Calculated properties

[HSE06+SOC] Ge–SiGe (Ge content 87.5%) heterointerface, (110) orientation, at the in-plane lattice constant of Si0.75Ge0.25: conduction band offset Ec(Si0.125Ge0.875) − Ec(Ge) = -0.0214 eV, valence band offset Ev(Ge) − Ev(Si0.125Ge0.875) = 0.138 eV, calculated Eg(Ge) = 0.432 eV, calculated Eg(Si0.125Ge0.875) = 0.549 eV
[HSE06+SOC] Si0.75Ge0.25/Si0.15625Ge0.84375 on Si0.75Ge0.25(001): conduction band offset Ec(Si0.15625Ge0.84375) − Ec(Si0.75Ge0.25) = 0.270 eV, valence band offset Ev(Si0.75Ge0.25) − Ev(Si0.15625Ge0.84375) = -0.617 eV, calculated Eg(Si0.75Ge0.25) = 1.020 eV, calculated Eg(Si0.15625Ge0.84375) = 0.673 eV